| compound | symmetry | theory | remark | result |
|---|---|---|---|---|
| Ag2ZnSiO4 | I-4 | r2SCAN | - | unit cell volume 207.1 Å³; number of formula units Z 2 |
| Ga4Te3Se | P3m1 | rVV10 | - | unit cell volume 242.0 Å³; number of formula units Z 1 |
| AlScZr2 | Pmm2 | SevenNet-l3i5 (machine-learned potential) | doubtful: it relaxed to a cell whose proportions differ from the given one's by over 8% | unit cell volume (Z = 1) 87.64 Å³ |
| Pd4Al | P2_13 | r2SCAN+rVV10 | - | unit cell volume 290.6 Å³; number of formula units Z 4 |
| Co2NiAl | P4/mmm | r2SCAN | - | unit cell volume 45.00 Å³; number of formula units Z 1; volume per atom 11.25 Å³ |
| Sc3Zn7Ga2 | C2/m | PBEsol | - | unit cell volume 386.4 Å³; number of atoms in the cell 24; volume per atom 16.10 Å³ |
| C15H11N5O | P-1 | r2SCAN+rVV10 | - | unit cell volume (Z = 2) 609.3 Å³ |
| BeCd2SeTe2 | P3m1 | LDA | - | unit cell volume (6 atoms) 164.7 Å³ |
| orthorhombic calcium metagermanate perovskite | - | r2SCAN | - | unit cell volume (20 atoms) 207.8 Å³ |
| Li2CdGeO4 | I-42m | r2SCAN | - | unit cell volume 183.2 Å³; number of atoms in the cell 16 |
| BaSrIr2Rh4In8 | P2/m | PBEsol | - | unit cell volume 344.5 Å³; number of formula units Z 1 |
| zircon-type ytterbium(III) phosphate | - | revPBE | - | unit cell volume 299.3 Å³; number of formula units Z 4 |